{"formula": "W2FeRh9", "sg": "P4/mmm", "xc": "r2SCAN meta-GGA", "volume [Å³/atom]": 13.9}
{"formula": "C10H10Cu3N4O12", "sg": "P21/c", "xc": "r2SCAN+rVV10", "volume [Å³/atom]": 9.1}